Mg2 O3 Pd1 (Immm, orthorhombic) was studied in r2SCAN, where its unit cell volume equals 120.6 Å³, its number of atoms in the cell equals 12 and its volume per atom equals 10.05 Å³.
La2 Sb1 (I4/mmm, tetragonal) was studied in vdW-DF2, where its unit-cell volume (12 atoms) equals 437.2 Å³.
Li2NiO2 (P-3m1) was studied in r²SCANh, where its cell volume equals 41.00 Å³, its number of atoms in the cell equals 5 and its volume per atom equals 8.200 Å³.
BaCaNI (Pmm2) was studied in PET-OMat-S (machine-learned potential), where its volume of the conventional unit cell equals 138.4 Å³ and its number of formula units Z equals 1.
Within r2SCAN, Na1 Sb1 Sr1 (F-43m, cubic) is found to have a volume of the conventional unit cell (Z = 4) of 445.3 Å³.
C<sub>10</sub>H<sub>10</sub>F<sub>6</sub>IN<sub>2</sub>P (C2/m, monoclinic) was studied in PET-MAD-S 1.6+D3(BJ) (machine-learned potential), where its volume of the unit cell (60 atoms) equals 718.1 Å³.
Within r2SCAN, Cd2 Sb4 Sr3 (C2/m, monoclinic) is found to have a unit cell volume of 576.0 Å³ and a number of formula units Z of 2.
Within r2SCAN, Cu4 V5 (I4/mmm, tetragonal) is found to have a volume of the conventional unit cell (Z = 2) of 229.3 Å³.
Within r2SCAN, Ni47AuGe16 (I4/mmm) is found to have a conventional cell volume (Z = 2) of 1428 Å³.
C6H14N8O4S2 (C2/c) was studied in r²SCAN+rVV10, where its conventional cell volume (Z = 4) equals 1300 Å³.
Within r²SCAN+rVV10, Co1 O2 Rb2 (I4/mmm, tetragonal) is found to have a cell volume V (10 atoms) of 223.6 Å³.
Within PBEsol, RbBeAs (P-6m2) is found to have a cell volume V of 71.58 Å³ and a number of formula units Z of 1.
ZnSiP2 (Pna21) was studied in r2SCAN, where its cell volume (16 atoms) equals 302.6 Å³.
Within SevenNet-l3i5 (machine-learned potential), lanthanum yttrium oxide (P3m1, trigonal) is found to have a unit-cell volume of 76.53 Å³ and a number of formula units Z of 1.
Within r2SCAN, Pd2 Ta3 (I4/mmm, tetragonal) is found to have a cell volume (10 atoms) of 167.6 Å³.
Si2 Zn4 Zr3 (P-62m, hexagonal) was studied in HSE06, where its cell volume V (Z = 1) equals 149.5 Å³ and its volume per atom equals 16.62 Å³.